Task: estimate the r²SCAN result for Ba2AlNbO6 (space group Fm-3m).
Answer: conventional cell volume 507.2 Å³, number of formula units Z 4 and volume per atom 12.68 Å³

Task: estimate the PET-MAD-S 1.6+D3(BJ) (machine-learned potential) result for SnPbPSb (space group No. 160).
Answer: unit cell volume (hexagonal axes) 433.3 Å³ and number of formula units Z 3

Task: estimate the r²SCAN result for Mo₂Li₂Se₃ (space group No. 2).
Answer: unit cell volume 407.4 Å³ and number of formula units Z 3

Task: estimate the GGA-PBEsol result for VRbN₂ (space group No. 227).
Answer: cell volume V 557.7 Å³ and number of atoms in the cell 32

Q: What does r2SCAN+rVV10 give for In₃CuSb₂Te₂ (space group No. 115)?
A: The cell volume V (Z = 1) is 258.6 Å³ and the volume per atom is 32.32 Å³.

Task: estimate the MACE-MPA-0 (machine-learned potential) result for In₂PO₅ (space group No. 2).
Answer: cell volume V (Z = 2) 210.9 Å³

Task: estimate the PBE+D3(BJ) result for Cs5RbO6 (space group Imm2).
Answer: cell volume 618.3 Å³ and number of atoms in the cell 24

Task: estimate the GGA-PBEsol result for In4PAs2Sb (space group P-42m).
Answer: volume of the unit cell 232.0 Å³, number of formula units Z 1 and volume per atom 29.00 Å³

Q: What does r²SCAN give for PtSrBaO₄ (space group No. 107)?
A: The cell volume V (Z = 2) is 207.1 Å³ and the volume per atom is 14.79 Å³.

Task: estimate the GGA-PBEsol result for Hf₄RbN₅ (space group No. 166).
Answer: cell volume V (hexagonal axes) 390.3 Å³ and number of atoms in the cell 30

Q: What does PET-MAD-S 1.6 (machine-learned potential) give for SnLiAs (space group No. 186)?
A: The cell volume (Z = 2) is 135.5 Å³ and the volume per atom is 22.58 Å³.

Task: estimate the MACE-MPA-0 (machine-learned potential) result for PbPt₅Ge (space group No. 123).
Answer: unit cell volume 120.6 Å³ and number of formula units Z 1

Q: What does r²SCAN give for LiYO₂ (space group No. 166)?
A: The conventional cell volume (hexagonal axes) is 180.5 Å³ and the number of formula units Z is 3.

Task: estimate the r²SCAN result for Sn₃PO₄F₃ (space group No. 146).
Answer: volume of the unit cell (hexagonal axes) 574.2 Å³ and number of formula units Z 3

Q: What does DFT-LDA give for VNi7 (space group Fm-3m) (remark: doubtful)?
A: The volume of the conventional unit cell is 327.2 Å³ and the number of formula units Z is 4.

Task: estimate the SCAN result for RuCuNiAl3 (space group P3m1).
Answer: volume of the unit cell (Z = 1) 74.70 Å³

Q: What does r2SCAN+rVV10 give for SnCs₂Se₃ (space group No. 12)?
A: The volume of the unit cell (Z = 4) is 943.0 Å³.

Task: estimate the PET-MAD-S 1.6 (machine-learned potential) result for hcp Ag (space group P63/mmc).
Answer: unit cell volume 34.94 Å³ and number of atoms in the cell 2

Task: estimate the r2SCAN+D3(BJ) result for MoV₂Ge₆ (space group No. 21).
Answer: volume of the unit cell 259.0 Å³, number of atoms in the cell 18 and volume per atom 14.39 Å³

Task: estimate the MACE-MPA-0 (machine-learned potential) result for B8 BaO.
Answer: cell volume V 86.53 Å³ and number of formula units Z 2

Task: estimate the r²SCAN result for TaRbO₃ (space group No. 221).
Answer: unit cell volume 65.60 Å³ and number of atoms in the cell 5

Q: What does GGA-PBEsol give for trigonal Te (space group No. 154)?
A: The cell volume V is 96.19 Å³ and the number of atoms in the cell is 3.

Q: What does BLYP give for NaMgBN2 (space group I-4m2)?
A: The volume of the conventional unit cell is 153.4 Å³ and the number of atoms in the cell is 10.

Task: estimate the GGA-PBEsol result for PtLi₈O₆ (space group No. 148).
Answer: unit cell volume (hexagonal axes, 45 atoms) 377.8 Å³